Task: estimate the derived from a calculation of masses (PBEsol's bands fitted to HSE06's, without spin-orbit coupling) result for SrMg2Sb2 [P-3m1].
Answer: limited density-of-states mass of the electrons in HSE06 1.06 mₑ